Simulation summary

When B2 W0.5Mo0.5 (+2% (001) biaxial strain) is calculated with SevenNet-0 (machine-learned potential), the total energy per atom referenced to zero strain is 9.778 meV/atom and the half-trace of the in-plane stress tensor (compression negative) is 4.963 GPa. When As2NaO7Sc [C2] is calculated with DFT (r2SCAN) (remark: signs depend on the cell's orientation), the second-harmonic generation coefficient d22 is 1.79 pm/V, the second-harmonic generation coefficient d14 is 0.89 pm/V, the second-harmonic generation coefficient d23 is -0.72 pm/V and the second-harmonic generation coefficient d16 is 0.08 pm/V. We ran DFT (r2SCAN) on orthorhombic BeSiN2 [Pna21] (at 600 K) and found that its κph ∥ a is 53 W/m·K, its phonon thermal conductivity along b is 51 W/m·K and its lattice thermal conductivity along the c axis is 54 W/m·K. When CoFS [P2/m] is calculated with r²SCAN shifted to the HSE06 gap, the theoretical onset energy in excess of the band gap Eg is 0.16 eV, the direct absorption edge (α = 10 μm⁻¹) is 2.71 eV, the 589 nm absorption coefficient due to k-conserving transitions is 0.00 per μm and the ideal solar cell efficiency for a 0.5 μm thick absorber with direct absorption only is 12.8 %. We ran DFT (r2SCAN) on a random solid solution of SrAl2In2 [I4/mmm] and found that its enthalpy of formation is -0.3 eV/atom. When GeNiPd [P4/nmm] (+1.5% [110] uniaxial strain) is calculated with DFT (r2SCAN), the mean transverse strain ε_trans is -0.407 %. We ran DFT (r2SCAN) on GePt2Zr [Cmcm] and found that its single-crystal elastic constant C44 is 63.6 GPa, its single-crystal elastic constant C55 is 81.0 GPa and its single-crystal elastic constant C66 is 48.4 GPa. When Pmc21 InGaN2(010) [wurtzite (10-10)] on Pbcn BiVO4(010) is calculated with r²SCAN+rVV10 with HSE06 band edges, the band offset VBM(InGaN2) − VBM(BiVO4) is 1.72 eV. When Ba3CoO9Ta2 [P-3m1] is calculated with DFT (r2SCAN), the theoretical band gap Eg is 0.0 eV. We ran DFT (r2SCAN) on Sc3HfN4 [Cmmm] and found that its first-neighbor distance r(Hf–N) is 2.22 Å and its first-neighbor distance r(Sc–N) is 2.25 Å. We ran HSEsol, of the electrons alone, at long wavelengths on ordered Ga0.75Al0.25As [I-42m] and found that its refractive index anisotropy (Δn) is 0.001 and its refractive index n is 3.175. When monolayer SnSe2 on ZrSiS is calculated with r²SCAN+rVV10, the work of adhesion W_adh for rigid separation is 0.262 J/m2, the interlayer distance is 3.327 Å, the WF of the contact is 4.818 eV and the change in vacuum level upon adsorption of the 2D material is 0.444 eV. We ran r²SCAN+rVV10 on a HfSiS contact to monolayer BiOI and found that its work of adhesion W_adh for rigid separation is 0.236 J/m2, its interlayer distance is 3.481 Å, its WF of the contact is 4.783 eV and its change in vacuum level upon adsorption of the 2D material is -0.048 eV. We ran r²SCAN+rVV10 on Y6Bi2As3Te [C2/m] and found that its single-crystal elastic constant C46 is -9.3 GPa. We ran r²SCAN+rVV10 on Rb2LiCmI6 [Fm-3m] and found that its total magnetic moment is 0.00 μB per formula unit. We ran DFT (r2SCAN) on Au8AlGe2 [Immm] and found that its plasma frequency is 5.03 eV, its root mean square (RMS) electron velocity on the Fermi surface is 7.91 ×10⁵ m/s, its λ × ρ0 is 16.3 ×10⁻¹⁶ Ω m², its smallest intraband plasma frequency is 4.18 eV, its largest principal plasma frequency is 5.82 eV and its best-axis ρλ is 12.3 ×10⁻¹⁶ Ω m².